Computed values

Q: What does r²SCAN+rVV10 give for Ag$_2$ZnSiTe$_4$ in I$\bar{4}$, no. 82 (temperature: 300)?
A: The κ$_L$ along the highest-κ direction at 300 K (r2SCAN, BTE) is 1.04 W/(m K), the κ$_L$ (avg., isotopically pure, 300 K, r2SCAN-BTE) is 1.02 W/(m K), the relative weight of four-phonon processes in the scattering of heat-conducting phonons at 300 K (r2SCAN Boltzmann transport) is 26.5 %, the κ-weighted median phonon MFP (r2SCAN, BTE, 300 K) is 32.5 nm, the a-axis lattice thermal conductivity at 300 K (r2SCAN, phonon BTE) is 1.04 W/(m K) and the κ$_L$ along b at 300 K (r2SCAN, phonon BTE) is 1.04 W/(m K).

Task: estimate the r²SCAN shifted to the HSE06 gap result for Mg$_2$HfSnO$_6$ in R3, no. 146.
Answer: photon energy hν at the 1 per micron onset of direct absorption 5.77 eV, theoretical excess of the optical onset over the energy gap 0.08 eV, photon energy hν at the 10 per micron onset of direct absorption 6.20 eV, absorption coefficient at 589 nm from direct transitions 0.00 per μm and maximum theoretical PV efficiency for a 0.5-micrometer-thick absorber (direct absorption only) 0.0 %

Task: estimate the r2SCAN result for Cs2NaAsO4 in P2_1/m.
Answer: Cs root mean square displacement (1D RMSD) at 0 K 0.047 Å, Na root mean square displacement (1D RMSD) at 0 K 0.065 Å, As root mean square displacement (1D RMSD) at 0 K 0.040 Å and O root mean square displacement (1D RMSD) at 0 K 0.070 Å

Task: estimate the r2SCAN result for La$_2$RuRh$_3$Si$_4$ in P$\bar{4}$m2, no. 115.
Answer: bulk modulus 134 GPa

Task: estimate the r²SCAN+rVV10 result for a nanosheet of Zr$_2$TiPdTe$_8$ in Pm, no. 6 (2 layers).
Answer: DOS within ~0.2 eV of E$_F$ 0.291 states/eV per atom

Task: estimate the r2SCAN result for BaCuAl$_6$ in P4/mmm, no. 123.
Answer: C$_{11}$ 119 GPa, C$_{12}$ 23.0 GPa, C$_{13}$ 45.7 GPa, C$_{33}$ 142 GPa, C$_{44}$ 50.7 GPa and C$_{66}$ 42.0 GPa

Task: estimate the r2SCAN result for SrLaAg2 in Fm-3m.
Answer: reflectance at 450 nm 48 %, reflectance at 550 nm 34 %, reflectance at 633 nm 44 % and reflectance at 650 nm 40 %

Q: What does r²SCAN+rVV10 give for ZnGaTe2I in Cm?
A: The shear modulus G is 16 GPa and the Young's modulus (Y) is 40 GPa.

Q: What does AMSET (on r²SCAN's bands) give for Ca$_2$ScIn$_2$GaO$_8$ in P2$_1$/m, no. 11 (wavelength: 193, thickness: 2000, diameter: 80, bias: 5, gap: HSE06, bands: semilocal)?
A: The photodiode electron mobility μ$_n$ is 121.8 cm²/Vs and the photodiode hole mobility μ$_h$ is 8.3 cm²/Vs.

Task: estimate the PBEsol result for MoWAl in Cmcm, no. 63.
Answer: V/N 15.2 Å3/atom

Task: estimate the r²SCAN+rVV10 result for TlErSe2 in R-3m.
Answer: shear modulus G 28.1 GPa, Young's modulus (Y) 70.4 GPa, Poisson's ratio 0.25, theoretical density 7.88 g/cm3, bulk modulus −V(∂P/∂V) 47.7 GPa and Ranganathan–Ostoja-Starzewski anisotropy index 0.77
Measurements on TlErSe2 (monoclinic) find a density of 7.56 g/cm³ (X-ray).

Task: estimate the r2SCAN result for LuRu$_3$O$_9$(1 0 0) in P2$_1$/m, no. 11 (outermost layer 2 O (out of 3 O), subsurface 2 Ru, O, O (out of 3 O) and 2 O, from the bulk band edges).
Answer: surface EA 5.43 eV

Q: What does r²SCAN+rVV10 give for RbAlThS$_4$ in P2$_1$/m, no. 11?
A: The V/N is 26.4 Å3/atom.

Q: What does r²SCAN+rVV10 give for Sb-121 Moessbauer spectrometry of Sr$_2$SbAs$_2$ in P4/mbm, no. 127?
A: The δ$_{IS}$ (Sb, rel. to InSb) is -3.13 mm/s, the electric quadrupole interaction parameter eQV_zz for antimony is 14.61 mm/s, the EFG V$_{zz}$ (Sb) is -33.3 ×10²¹ V/m² and the EFG asymmetry (Sb) is 0.00.

Task: estimate the GW (G₀W₀@HSE06) result for InAlPAs in Pmm2.
Answer: theoretical minimum vertical band gap 2.127 eV

Q: What does r2SCAN give for ScNiPt$_2$ in I4/mmm, no. 139?
A: The Ni-site μ$_{spin}$ magnitude (incl. SOC) is 0.74 μB and the total spin moment (SOC included) is 0.78 μB per formula unit.

Task: estimate the r²SCAN+rVV10 result for Ga$_4$Te$_3$ in Pnnm, no. 58.
Answer: average electron effective mass 0.26 m₀

Q: What does r2SCAN give for WMn$_2$AlB$_4$ in Pmmm, no. 47 (on the lattice of CrMn2AlB4)?
A: The bulk modulus is 360 GPa.

Task: estimate the r2SCAN result for LiCdPO4 in Pna21.
Answer: pressure coefficient of the highest-frequency mode 3.4 cm-1/GPa, −∂ln ν/∂ln V for the topmost phonon mode 0.23 and B$_0$ 77 GPa

Task: estimate the PBEsol result for La$_2$Zn$_2$AsSbO$_2$ in P4mm, no. 99 (remark: without LO-TO splitting).
Answer: maximum zone-center phonon frequency (no LO-TO splitting) 406 cm^-1

Task: estimate the r2SCAN result for CaLa$_2$Cu$_3$ in P4/mmm, no. 123 (remark: metallic, and in good metals electrons carry most of the heat).
Answer: Pugh's ratio B/G 2.25, v$_l$ 3.59 km s⁻¹, shear sound velocity 1.90 km s⁻¹, Debye-averaged speed of sound 2.12 km s⁻¹, Debye temperature 220 K and κ$_L$,min 0.50 W/(m K)

Task: estimate the r2SCAN result for LiErO2 in I41/amd (remark: 4f levels left out).
Answer: band-gap shift per unit pressure 112 meV/GPa, theoretical band gap volume deformation potential -10.4 eV, theoretical logarithmic volume derivative of the minimum direct bandgap -9.52 eV and bulk modulus −V(∂P/∂V) 92.6 GPa

Task: estimate the r2SCAN result for ScRu4Sn3 in I4/mmm.
Answer: C$_{11}$ 331 GPa, C$_{12}$ 129 GPa, C$_{13}$ 120 GPa, C$_{33}$ 339 GPa, C$_{44}$ 98.5 GPa and C$_{66}$ 110 GPa

Q: What does HSE06 + SOC give for the junction between In$_{0.0625}$Al$_{0.0625}$Ga$_{0.875}$N and In$_{0.1875}$Al$_{0.4375}$Ga$_{0.375}$N, coherently strained to (0001)-oriented Mg$_{0.0625}$Zn$_{0.9375}$O (remark: this method failed a lab check: barrier for holes)?
A: The valence-band edge of the first layer above that of the second layer is 0.097 eV.

Task: estimate the a dielectric-dependent hybrid + SOC result for the junction between SrTiO$_3$ and K$_x$Ag$_{1-x}$NbO$_3$ (x = 0.5), coherently strained to (001)-oriented SrTiO$_3$.
Answer: valence-band edge of the first layer above that of the second layer -0.256 eV, theoretical E$_g$(first layer) 3.447 eV and theoretical E$_g$(second layer) 2.588 eV

Task: estimate the r²SCAN with HSE06 band edges result for a nitrogen substitutional on sulfur in CuHg$_2$AlS$_4$ in I$\bar{4}$, no. 82 (in the growth that favours it most).
Answer: energy of defect formation with the Fermi level at the gap centre 3.12 eV

Task: estimate the PBEsol result for Na$_3$BrI$_2$ in Cc, no. 9 (P1 order with 56% unlike pairs).
Answer: average electron effective mass 0.36 m₀

Task: estimate the r²SCAN+U+rVV10 result for Cs$_3$FeBr$_5$ in I4/mcm, no. 140.
Answer: mean combined spin moment of each Fe atom and the polarization it induces 4 μB

Q: What does r²SCAN+rVV10 shifted to the HSE06 gap give for CsLa$_2$Ag$_3$S$_5$ in Cmcm, no. 63?
A: The long-wavelength limit of the optical refractive index n$_∞$ is 2.45, the high-frequency relative permittivity is 6.03, the n(589 nm) is 2.63, the long-wavelength birefringence is 0.090, the birefringence at 589 nm is 0.122 and the photon energy hν at the 1 per micron onset of direct absorption is 2.80 eV.

Task: estimate the r²SCAN+rVV10 result for NaSn2SbCl8 in P2/m.
Answer: EFG V$_{zz}$ (Sb) 3.50 ×10²¹ V/m², EFG asymmetry (Sb) 0.74, size of the Sb NMR quadrupolar coupling C$_Q$ 45.9 MHz and max. NQR freq. (Sb) 12.7 MHz

Task: estimate the r2SCAN result for Pd$_{14}$CuTe in Amm2, no. 38.
Answer: total magnetic moment per atom 0.16 μ_B/atom

Task: estimate the r2SCAN result for CaCo$_2$GeP in I4mm, no. 107 (remark: With all its spins parallel, the crystal lies 2.9 meV per spin above this order in r2SCAN, which is far less than in the model. So its spins don't follow the model, and none of these values can be relied on).
Answer: mean combined spin moment of each Co atom and the polarization it induces 0.55 μB